{"compound": "Ta4Ni3S16", "space_group": "C2/m, #12", "method": "r2SCAN+rVV10", "E_exfol [meV Å⁻²]": 20.5, "per-atom exfoliation energy [meV atom⁻¹]": 64, "work function of the layer [eV]": 5.68, "monolayer thickness excluding van der Waals radii [Å]": 3.46, "bulk layer spacing d [Å]": 5.95}
{"compound": "paraguanajuatite (bismuth selenide)", "method": "optB86b-vdW", "E_exfol [meV Å⁻²]": 22.4}
{"compound": "nickel dioxide", "space_group": "R-3m, #166", "method": "r2SCAN+U+rVV10", "E_exfol [meV Å⁻²]": 22.3, "per-atom exfoliation energy [meV atom⁻¹]": 49, "single-layer ionization energy (IE) [eV]": 9.14, "electron affinity of the monolayer [eV]": 6.96}
{"compound": "LiSrSeI", "space_group": "R-3m, #166", "method": "r2SCAN+rVV10", "E_exfol [meV Å⁻²]": 11.2, "per-atom exfoliation energy [meV atom⁻¹]": 24, "interlayer binding energy for an energetically more favourable stacking [meV Å⁻²]": 11.4}
{"compound": "Mg3VCl8", "space_group": "R-3m, #166", "method": "r2SCAN+U+rVV10", "E_exfol [meV Å⁻²]": 11.7, "per-atom exfoliation energy [meV atom⁻¹]": 44, "single-layer ionization energy (IE) [eV]": 6.22, "electron affinity of the monolayer [eV]": 2.68, "monolayer thickness excluding van der Waals radii [Å]": 2.74}
{"compound": "KBiHg2Br8", "space_group": "P-1", "method": "r2SCAN+rVV10", "E_exfol [meV Å⁻²]": 12.8, "per-atom exfoliation energy [meV atom⁻¹]": 69, "single-layer ionization energy (IE) [eV]": 7.17}
{"compound": "PtTiF6", "space_group": "C2/m, #12", "method": "r2SCAN+rVV10", "E_exfol [meV Å⁻²]": 17.0, "per-atom exfoliation energy [meV atom⁻¹]": 55, "single-layer ionization energy (IE) [eV]": 7.96, "electron affinity of the monolayer [eV]": 5.97}
{"compound": "LiTiV2F15", "space_group": "P21", "method": "r2SCAN+U+rVV10", "E_exfol [meV Å⁻²]": 17.8}
{"compound": "PbTiO3", "space_group": "R-3", "method": "r2SCAN+U+rVV10", "E_exfol [meV Å⁻²]": 17.15}
{"compound": "BaSrPdSi", "space_group": "R3m, #160", "method": "r2SCAN+rVV10", "E_exfol [meV Å⁻²]": 36.5, "per-atom exfoliation energy [meV atom⁻¹]": 149, "work function of the layer [eV]": 2.71, "monolayer thickness excluding van der Waals radii [Å]": 3.90, "monolayer strain on release from the crystal [%]": 2.3}
{"compound": "AgNb2S4", "space_group": "P3m1, #156", "method": "r2SCAN+rVV10", "E_exfol [meV Å⁻²]": 24.9, "per-atom exfoliation energy [meV atom⁻¹]": 35, "interlayer binding energy for an energetically more favourable stacking [meV Å⁻²]": 27.2, "single-layer electronic density of states at the Fermi energy [per eV per atom]": 0.36, "work function of the layer [eV]": 5.97}
{"compound": "RbRe2O2F9", "space_group": "P2/c, #13", "method": "r2SCAN+rVV10", "E_exfol [meV Å⁻²]": 18.2, "per-atom exfoliation energy [meV atom⁻¹]": 38, "single-layer ionization energy (IE) [eV]": 6.64}